Task: estimate the r2SCAN+rVV10 result for Cs$_{2}$RhNp$_{2}$Se$_{6}$ (P-1).
Answer: magnetisation 0.23 T and spin polarisation at Fermi level 100 %

Q: What does DFT-HSE06 give for KGe2Se4 (Cm)?
A: The computed band gap is 2.27 eV.

Task: estimate the HSE06, as a correction to r2SCAN result for the (10-12) surface of SrCa2O3 (P-3m1).
Answer: surface ionisation energy by HSE06 4.77 eV and surface electron affinity by HSE06 -0.22 eV

Q: What does DFT-r2SCAN give for LaRuSiN (P4/nmm)?
A: The states at the Fermi level is 0.22 per eV per atom.